Simulation summary

Calculations on the Pd (001)/ZrO₂ (110) (polar orthorhombic hafnia structure) interface with r2SCAN+rVV10 (remark: this method failed a lab check: a work of adhesion's change between two substrates) yield a work of separation W_sep of 1.55 J/m2, a work of adhesion Wad (at most 2γ_metal) of 1.55 J/m2 and an angle of contact of 105 deg. Calculations on Fe₂GaZr₂ (space group P4/mbm) with DFT (r2SCAN) yield a number of electrons in occupied 4d states per Zr atom of 3.2, a Zr 4d-band center vs. EF (occupied states) of -2.22 eV, a number of electrons in occupied 3d states per Fe atom of 6.8, a Fe 3d-band center vs. EF (occupied states) of -2.51 eV, a number of electrons in occupied 4s states per Ga atom of 1.2 and a Ga 4s-band center vs. EF (occupied states) of -6.77 eV. Calculations on GaPd₃Y₄ (space group Pmm2) with DFT (r2SCAN) yield a density ρ of 6.81 g cm⁻³, an E_compound − E_competing phases of 20 meV per atom, a cohesive energy of the solid of 4.81 eV/atom and a DOS at the Fermi level of 0.64 per eV per atom. Calculations on a 1T-PtTe₂ (0001)/tetragonal MgF₂ (101) stack with r2SCAN+rVV10 (remark: this method failed a lab check: work of separation) yield a work of separation W_sep of 0.26 J/m2. With r2SCAN+U and HSE06, we obtain for O₄VZr (space group I4₁/a) a frequency of the most intense IR-active phonon of 610 cm-1, a highest infrared intensity among the vibrational modes of 3348 km/mol, an infrared intensity sum of 8781 km/mol and a maximum polar-mode LO frequency ωLO of 856 cm-1. With hybrid DFT (HSE06), we obtain for BaFe₄O₇Yb (space group P2₁) a max. abs. magnetic moment per Fe atom (within atomic spheres) of 3.75 μB, a max. abs. magnetic moment per Yb atom (within atomic spheres) of 0.98 μB and a max. abs. magnetic moment per O atom (within atomic spheres) of 0.19 μB. Calculations on a (1 0 0) slab of AgF₄Na (space group I4/mcm) (2 F termination above NaAg) with DFT (r2SCAN) yield a surface formation energy of 0.30 J/m2. With DFT (r2SCAN), we obtain for CdCeTl (space group P6₃/mmc) an elastic shear modulus of 35.2 GPa, an E of 86.4 GPa, a ν of 0.23, a density ρ of 9.26 g cm⁻³, a K of 50.2 GPa and a universal anisotropy of 0.57. Calculations on C on O's site in BaAl2(P2O7)2 (space group P-1) (site 2i at 0.23 0.64 0.98) with r2SCAN with HSE06 band edges yield a transition level ε(-/2-) measured from the VBM of 6.03 eV and a transition level ε(-/2-) measured down from the CBM of 1.45 eV. Calculations on Ba2RhIr (space group R3m) with r2SCAN+rVV10 yield a mean imaginary dielectric constant ε₂ due to interband transitions at wavelengths of 800 to 2500 nm of 16. With DFT (r2SCAN), we obtain for AuMnPt₂ (space group I4/mmm) a calculated fundamental gap including spin–orbit effects of 0.00 eV. With DFT (r2SCAN), we obtain for BaRh2Ga9 (space group P6/mmm) a volume of 18.9 Å^3/atom. Calculations on Cd₂Hg₅S₇ (space group R3m) with hybrid DFT (HSE06) yield a calculated lowest direct bandgap of 0.759 eV. Calculations on GaKO₈Se₂ (space group C2/m) with DFT (r2SCAN) yield a mean vibrational wavenumber of the K sublattice of 108 cm-1, a mean vibrational wavenumber of the Ga sublattice of 223 cm-1, a mean vibrational wavenumber of the Se sublattice of 343 cm-1 and a mean vibrational wavenumber of the O sublattice of 458 cm-1. With HSE06 + spin-orbit coupling, we obtain for negative charge carriers (e⁻) in AlO₄Sb (space group Cmmm) a thermopower at 900 K for a doping level of 1e+18 cm⁻³ of -491 μV/K, a thermopower at 900 K for a doping level of 1e+19 cm⁻³ of -296 μV/K and a thermopower at 900 K for a doping level of 1e+20 cm⁻³ of -124 μV/K. Calculations on B₂ReTi₂ (space group P4/mbm) with r2SCAN + spin-orbit coupling (remark: The undoped crystal's own electrons and holes change the coefficient by 10 μV/K or more up to 10²¹ per cm³ at 300 K, up to 10²¹ at 600 K and up to 10²¹ at 900 K, and the second set's often at heavier doping and lower temperature too. Those values hang on the overlap, and on giving electrons and holes the same relaxation time. r2SCAN can close a real gap. HSE06 gives these bands no gap) yield a Seebeck coefficient at zero doping and 300 K with 1/τ(E) ∝ DOS(E) of 4 μV/K, a Seebeck coefficient at zero doping and 600 K with 1/τ(E) ∝ DOS(E) of 6 μV/K and a Seebeck coefficient at zero doping and 900 K with 1/τ(E) ∝ DOS(E) of 8 μV/K.